First-principles data

hexagonal Mo1 Si1(11-22) [P-6m2]
functional: DFT (r2SCAN)
workfunction: 4.26 eV

orthorhombic Ba1 S4 Tm2 [Pnma], at 300 K
functional: r2SCAN+rVV10
κ_lat (a axis): 3.1 W/m·K
b-axis lattice thermal conductivity: 6.0 W/m·K
κ_lat (c axis): 3.0 W/m·K

monoclinic Bi2 La6 Sn1 Te3 [C2/m], Sn-119 Mossbauer data
functional: r2SCAN+rVV10
isomeric shift of Sn referred to CaSnO3 or SnO2: 1.96 mm/s
Mössbauer quadrupole splitting of tin: -0.13 mm/s
Vzz(Sn): 1.49 ×10²¹ V/m²
quadrupole asymmetry parameter for tin: 0.47

orthorhombic Ba2 Bi1 Mn1 Se5 [Cmc2_1]
functional: r2SCAN+rVV10
formation energy from the elements: -1.40 eV atom⁻¹